[r2SCAN, with a core hole] BaPrCuFeO5 in P4mm, tetragonal: site-averaged oxygen 1s XPS binding energy calculated with a core hole = 528.43 eV, site-to-site spread in O 1s binding energy (max − min) = 0.30 eV